First-principles data

rhombohedral Ti6AgSe8 (R-3) by PBEsol => unit-cell volume (hexagonal axes) 949.5 Å³, number of atoms in the cell 45
hexagonal CaAgP (P63/mmc) by optB88-vdW => unit-cell volume (Z = 2) 127.6 Å³
FeB-type TiSi by r²SCAN => unit-cell volume 118.1 Å³, number of formula units Z 4, volume per atom 14.76 Å³
monoclinic ordered In0.5Ga1.5O3 (Cm) by HSE06 => unit-cell volume 235.4 Å³, number of atoms in the cell 20
tetragonal LaFe12 (I4/mmm) by PET-OMat-S (machine-learned potential) => unit-cell volume 346.5 Å³, number of atoms in the cell 26
monoclinic C10H4P2S2 (P21/c) by r²SCAN+D4 => unit-cell volume 532.6 Å³, number of atoms in the cell 36
ZrMoN2 (P-6m2) by PET-OMAD-S (machine-learned potential) => unit-cell volume 42.70 Å³, number of formula units Z 1
cubic Li6NBr3 (Fm-3m) by HSE06 => unit-cell volume (40 atoms) 717.6 Å³
tetragonal Ba2AgZn3Al4 (P-4m2) by r²SCAN => unit-cell volume 228.1 Å³, number of formula units Z 1
tetragonal Pd5SiAs (P4/mmm) by MACE-MPA-0 (machine-learned potential) => unit-cell volume 108.9 Å³, number of formula units Z 1
triclinic TcIn32As7P24 (P1) by r²SCAN+rVV10 => unit-cell volume 1655 Å³, number of formula units Z 1
monoclinic Au3O4 (P21/c) by r²SCAN => unit-cell volume 195.9 Å³, number of atoms in the cell 14, volume per atom 13.99 Å³
tetragonal CdZnTe2 (P-4m2) by r²SCAN+rVV10 => unit-cell volume 124.9 Å³, number of formula units Z 1
C8H6BrN (P-1) by HSE06+D3 => unit-cell volume 381.3 Å³, number of atoms in the cell 32
Li4Mn3Ga2Te9 (C2) by r²SCAN => unit-cell volume (Z = 2) 1093 Å³, volume per atom 30.36 Å³
tetragonal RbSbF6 (P42/mcm) by r²SCAN => unit-cell volume (16 atoms) 292.8 Å³, volume per atom 18.30 Å³